[DFT (r2SCAN)] rhombohedral Rb2AlPu3O12 (space group R-3m): m_h* (ab plane) = 28 m₀
[r²SCAN+rVV10] NH4Sn(HPO4)F (space group Pnma), 119Sn Mössbauer spectrum: tin isomer shift referenced to SnO2 or CaSnO3 = 3.04 mm/s, ΔE_Q(Sn) = 2.16 mm/s, principal EFG component V_zz at the Sn site = -26.0 ×10²¹ V/m², quadrupole asymmetry parameter for tin = 0.06
[HSE06 with spin–orbit coupling] cubic nickel diphosphide (space group Pa-3), holes: thermoelectric power at 300 K and a carrier density of 1e+18 cm⁻³ = 109 μV/K, thermoelectric power at 300 K and a carrier density of 1e+19 cm⁻³ = 117 μV/K, thermoelectric power at 300 K and a carrier density of 1e+20 cm⁻³ = 119 μV/K, thermoelectric power at 300 K and a carrier density of 1e+21 cm⁻³ = 50 μV/K
[hybrid DFT (HSE06)] trigonal In2SeS2 (space group P-3m1): computed bandgap in the monolayer limit = 1.39 eV